Computed values

HSE06 with spin–orbit coupling run on Sb3AsTe6 [P21/m] finished: undoped conductivity over relaxation time (best conducting, 300 K) = 0.029 ×10¹⁸ per Ω m s, undoped conductivity over relaxation time (best conducting, 600 K) = 1.0 ×10¹⁸ per Ω m s, undoped conductivity over relaxation time (best conducting, 900 K) = 3.6 ×10¹⁸ per Ω m s, undoped conductivity over relaxation time (second, 300 K) = 0.014 ×10¹⁸ per Ω m s, undoped conductivity over relaxation time (second, 600 K) = 0.44 ×10¹⁸ per Ω m s, undoped conductivity over relaxation time (second, 900 K) = 1.4 ×10¹⁸ per Ω m s
r²SCAN with spin–orbit coupling run on YAl3C3 [P6_3/mmc, No. 194] (remark: The undoped crystal's own electrons and holes change the coefficient by 10 μV/K or more up to 10¹⁸ per cm³ at 300 K, up to 10¹⁹ at 600 K and up to 10²⁰ at 900 K, and the second set's often at heavier doping and lower temperature too. Those values, of which some even have their sign reversed, hang on the gap, and on giving electrons and holes the same relaxation time. r2SCAN usually makes a gap too narrow. HSE06 gives these bands a gap of 0.60 eV) finished: undoped conductivity over relaxation time (300 K) = 0.032 ×10¹⁸ per Ω m s, undoped conductivity over relaxation time (600 K) = 0.71 ×10¹⁸ per Ω m s, undoped conductivity over relaxation time (900 K) = 2.5 ×10¹⁸ per Ω m s